Simulation summary

With DFT (r2SCAN), we obtain for MoO$_6$Sr$_2$Zn (space group P2$_1$/c) a cell volume of 248.6 Å³ and a number of atoms in the cell of 20.
Calculations on Mg2PbS3 (space group P-3m1) with PBEsol+D3(BJ) yield a unit cell volume (Z = 1) of 116.0 Å³.